In2Ga2As3Sb in Cm by GGA-PBEsol => volume of the conventional unit cell 431.0 Å³, number of atoms in the cell 16
Zn3Sn3P4 in I-4m2 by r2SCAN+rVV10 => cell volume V 464.4 Å³, number of atoms in the cell 20
PbS2 in I4/mcm by SCAN => conventional cell volume 281.8 Å³, number of formula units Z 4, volume per atom 23.48 Å³
Au2Zn2Al in Pmmn by r²SCAN => unit cell volume 172.7 Å³, number of formula units Z 2
Nb4CN in C2/m by r²SCAN => cell volume V (12 atoms) 166.7 Å³
HfFe5 in Cmmm by r²SCAN => unit-cell volume (12 atoms) 156.4 Å³, volume per atom 13.04 Å³
CsDy(SeO4)2 in P-3 by r²SCAN => unit cell volume 230.3 Å³, number of atoms in the cell 12
TiW2NbCo8 in P3m1 by GGA-PBEsol => cell volume (12 atoms) 141.3 Å³
NaLaZr2O6 in Fm-3m by r2SCAN+D3(BJ)-ATM => volume of the conventional unit cell 556.0 Å³, number of atoms in the cell 40
copper antimony ditelluride in R3m by LDA => unit cell volume (hexagonal axes) 364.2 Å³, number of atoms in the cell 12, volume per atom 30.35 Å³
Rb5As2Br2 in Cmce by r2SCAN+rVV10 => unit cell volume 1342 Å³, number of formula units Z 4, volume per atom 37.27 Å³
Ni2RhGe in P4/mmm by r²SCAN => unit-cell volume (Z = 1) 48.48 Å³
V2N in Pnnm by r²SCAN => unit cell volume 61.86 Å³, number of formula units Z 2, volume per atom 10.31 Å³
Sr2Al3Ge in P-6m2 by r²SCAN => cell volume V 161.5 Å³, number of atoms in the cell 6, volume per atom 26.92 Å³
ZrPtS4 in P-1 by r2SCAN+D3(BJ) => volume of the unit cell 507.6 Å³, number of formula units Z 4
Fe7NiN2 in Amm2 by r²SCAN => unit cell volume (Z = 2) 212.4 Å³
CsK2AsO4 in I-42m by HSE06 => unit cell volume 328.4 Å³, number of formula units Z 2
monoclinic nickel diphosphide by GGA-PBE => conventional cell volume (Z = 4) 178.6 Å³, volume per atom 14.88 Å³
α-KrF2 in I4/mmm by rev-vdW-DF2 => unit cell volume 114.1 Å³, number of atoms in the cell 6, volume per atom 19.01 Å³
delta-cesium lead iodide by r2SCAN+rVV10 => unit cell volume (Z = 4) 888.0 Å³
Ga2TeSe in Ima2 by PET-MAD-S 1.6 (machine-learned potential) => cell volume V (16 atoms) 427.0 Å³
ScMg2Cu2 in P-1 by MACE-MPA-0 (machine-learned potential) => cell volume V 93.69 Å³, number of formula units Z 1
W3MoC4 in P-6m2 by r²SCAN => conventional cell volume 83.20 Å³, number of formula units Z 1
CuZnNiO3 in Cmcm by r2SCAN+U => unit cell volume 227.3 Å³, number of atoms in the cell 24
Al3GaP4 in P-43m by PBE+D4 => volume of the conventional unit cell 162.0 Å³, number of atoms in the cell 8
Lu5YCr2O12 in P1 by GGA-PBEsol => conventional cell volume 252.8 Å³, number of formula units Z 1, volume per atom 12.64 Å³
B2 VMn by r²SCAN => volume of the conventional unit cell (Z = 1) 26.34 Å³, volume per atom 13.17 Å³
VSe2 in P-3m1 by PBE+D3(BJ) (remark: not the ground state) => unit cell volume 56.34 Å³, number of formula units Z 1
Mg2CdTe3 in Cmc21 by r2SCAN+D3(BJ)-ATM => cell volume V 810.8 Å³, number of atoms in the cell 24, volume per atom 33.78 Å³
titanium monoselenide in Pnma by PET-OMat-S (machine-learned potential) => conventional cell volume (8 atoms) 140.7 Å³, volume per atom 17.58 Å³
RhPt in R-3m by SevenNet-l3i5 (machine-learned potential) => unit-cell volume (hexagonal axes) 89.97 Å³, number of atoms in the cell 6
FeRh4ZnSn2 in P4/mmm by rVV10 (remark: not the ground state) => unit-cell volume 125.5 Å³, number of formula units Z 1